Computed values

Compound & Symmetry & Method & Remark & Result \\
\hline
NiTeF₂ & P2/c & r2SCAN+rVV10 & - & conventional cell volume 140.9 Å³; number of atoms in the cell 8 \\
LiCs₂SbCl₆ & Fm3̄m & MS1 & - & conventional cell volume (Z = 4) 1198 Å³ \\
Ru2SnSi & P21 & MACE-MPA-0 (machine-learned potential) & - & conventional cell volume 123.7 Å³; number of formula units Z 2 \\
Al₂ScGaN₄ & R3̄m & PET-OMAD-S (machine-learned potential) & - & conventional cell volume (hexagonal axes) 223.0 Å³; number of atoms in the cell 24 \\
InCdAgS₃ & Cm & HISS+SOC & - & conventional cell volume (Z = 2) 296.2 Å³; volume per atom 24.69 Å³ \\
MnOF & Pnma & rev-vdW-DF2 & - & conventional cell volume 136.3 Å³; number of formula units Z 4 \\
L12 Al₃Ti & Pm3̄m & r2SCAN & - & conventional cell volume (4 atoms) 61.82 Å³ \\
HoAlO3 & Pnma & r2SCAN & - & conventional cell volume (Z = 4) 201.2 Å³ \\
Al₂AsSb & R3m & r2SCAN & - & conventional cell volume (hexagonal axes, 12 atoms) 313.2 Å³ \\
Al4PAsBiSb & Pm & PBEsol & - & conventional cell volume (Z = 2) 413.8 Å³ \\
MgK₂GeS₄ & I4̄2m & HSE06 & - & conventional cell volume (Z = 2) 389.1 Å³; volume per atom 24.32 Å³ \\
Mg₄LaNaP₄ & P2/c & r2SCAN & - & conventional cell volume 445.4 Å³; number of atoms in the cell 20; volume per atom 22.27 Å³ \\
In3O4 & Fd-3m & r2SCAN & - & conventional cell volume 795.2 Å³; number of formula units Z 8; volume per atom 14.20 Å³ \\
In₂Co₃O₈ & C2/m & r2SCAN & - & conventional cell volume 270.0 Å³; number of formula units Z 2 \\
Cu₇Fe & I4/mmm & HSEsol & - & conventional cell volume (16 atoms) 187.8 Å³ \\
LaFClI & R3m & PET-MAD-S 1.6+D3(BJ) (machine-learned potential) & - & conventional cell volume (hexagonal axes, 12 atoms) 330.3 Å³ \\
tetragonal Fe₂As & P4/nmm & PBE & - & conventional cell volume 77.90 Å³; number of formula units Z 2 \\
Pt₃U & Pm3̄m & r2SCAN & - & conventional cell volume (Z = 1) 71.56 Å³; volume per atom 17.89 Å³ \\
GaMnNi₂ & Fm3̄m & r2SCAN & - & conventional cell volume 191.9 Å³; number of atoms in the cell 16 \\
Ta₃ZrBe₈ & Fmmm & SCAN+rVV10 & - & conventional cell volume 562.4 Å³; number of atoms in the cell 48 \\
K2AsP2 & Fmmm & r2SCAN+rVV10 & - & conventional cell volume (Z = 8) 1155 Å³ \\
InHf₅ & P4/mmm & PET-MAD-S 1.6 (machine-learned potential) & - & conventional cell volume (6 atoms) 132.0 Å³ \\
Sr2IrSnN2 & Pmmm & MACE-MPA-0 (machine-learned potential) & - & conventional cell volume 121.0 Å³; number of atoms in the cell 6 \\
Pd & Fm-3m & r2SCAN & - & conventional cell volume (4 atoms) 59.66 Å³; volume per atom 14.92 Å³ \\
Al₁₀Zn₆B & R3̄m & r2SCAN & - & conventional cell volume (hexagonal axes) 1518 Å³; number of formula units Z 6 \\
WLi₃O₃N & Pmn2₁ & r2SCAN & - & conventional cell volume 178.1 Å³; number of formula units Z 2; volume per atom 11.13 Å³ \\
MgZnSe2 & Pmn21 & PBEsol & doubtful: it relaxed to a cell whose proportions differ from the given one's by over 8% & conventional cell volume 193.8 Å³; number of atoms in the cell 8 \\
Sn2GeO6 & P42/mnm & r2SCAN+rVV10 & - & conventional cell volume (18 atoms) 198.7 Å³ \\
NbIrAl & P-62m & r2SCAN & - & conventional cell volume 145.3 Å³; number of atoms in the cell 9; volume per atom 16.14 Å³ \\
Zn₆SSe₂Te₃ & Pmm2 & Stillinger-Weber (force field) & - & conventional cell volume (Z = 1) 302.1 Å³ \\
Be₂Pd₃La & P6/mmm & r2SCAN & - & conventional cell volume (6 atoms) 93.78 Å³ \\
SnCa₂O₄ & Pbam & PBEsol & - & conventional cell volume 181.6 Å³; number of formula units Z 2; volume per atom 12.97 Å³ \\